Simulation summary

r²SCAN run on SrAuZn11 [C2/m] finished: Zn–Zn nearest-neighbor distance = 2.57 Å, closest Au–Zn contact distance = 2.59 Å, closest Sr–Zn contact distance = 3.24 Å
r²SCAN run on Cr2Co9Ni [P4/mmm] finished: Co–Co nearest-neighbor distance = 2.46 Å, closest Co–Ni contact distance = 2.46 Å, closest Cr–Co contact distance = 2.50 Å
r²SCAN run on VNiRhPt [#119] finished: closest Ni–Rh contact distance = 2.62 Å, closest V–Pt contact distance = 2.62 Å, closest V–Rh contact distance = 2.62 Å
r²SCAN run on MgGaSn [#2] finished: Ga–Ga nearest-neighbor distance = 2.69 Å, closest Ga–Sn contact distance = 2.82 Å, closest Mg–Ga contact distance = 2.82 Å